{"compound": "Sc2O2S(0001) covered by hexagonal CdS(10-10)", "method": "r²SCAN+rVV10", "ideal work of separation [J/m2]": 0.389, "shortest interatomic distance across the interface [Å]": 2.46, "dipole potential step across the interface [eV]": 0.605}
{"compound": "BeZn2Te3", "space_group": "Imm2", "method": "Meep, on r²SCAN with the gap of HSE06", "metalens zone efficiency at 633 nm [%]": 80}